DFT results

With r2SCAN+rVV10, we obtain for C18H12F3NO3 (P-1) an electron effective mass at 10° from the b axis of 33 m_0 and a m_e* at 24° from [10−1] of 39 m_0.
Calculations on CsTmZnTe3 (Cmcm) with r2SCAN+rVV10 yield an effective electron mass in the a direction of 0.20 m_0, a m_e* along c of 1.0 m_0 and an electron effective mass along the b axis of 8.4 m_0.
Calculations on Hg2BeTe3 (Cmc21, orthorhombic) with r2SCAN+rVV10 yield an effective electron mass in the a direction of 0.087 m_0, an electron effective mass along the b axis of 0.088 m_0 and a m_e* along c of 0.089 m_0.
Calculations on YSbS3 (P21/m, monoclinic) with r2SCAN+rVV10 yield an electron effective mass along the b axis of 0.32 m_0, a m_e* at 8° from the ab-plane normal of 1.9 m_0 and a conduction-band effective mass at 8° from the a axis of 10 m_0.
With r2SCAN+rVV10, we obtain for Ge3(BF4)F5 (P21/c, monoclinic) an electron effective mass along the b axis of 4.8 m_0, a m_e* at 14° from the ab-plane normal of 5.1 m_0 and a conduction-band effective mass at 14° from the a axis of 8.2 m_0.
With r2SCAN meta-GGA, we obtain for RhNb3(PO4)6 (R3, rhombohedral) a m_e* in the ab plane of 7.0 m_0 and a m_e* along c of 5.6 m_0.
Calculations on W3MoSe2S6 (P3m1) with r2SCAN+rVV10 yield a m_e* in the ab plane of 0.45 m_0.
With r2SCAN+rVV10, we obtain for CsKAu2Se2 (Amm2, orthorhombic) an effective electron mass in the a direction of 0.29 m_0, a m_e* along c of 0.42 m_0 and an electron effective mass along the b axis of 1.1 m_0.